* Co₂ZnGe₂ (No. 59): r2SCAN meta-GGA energy above hull (E_hull) 69 meV/atom, cohesive energy 3.76 eV atom⁻¹, DOS at EF 0.49 per eV per atom, γ_band 5.70 mJ/(mol K²), D_calc 8.18 g cm⁻³
* Sc4PdSnO (Cmcm): r2SCAN meta-GGA energy above hull (E_hull) 109 meV/atom, cohesive energy 5.14 eV atom⁻¹, DOS at EF 0.45 per eV per atom, γ_band 7.49 mJ/(mol K²), D_calc 5.22 g cm⁻³, formation energy E_f calculated with spin–orbit coupling (SOC) -1.378 eV atom⁻¹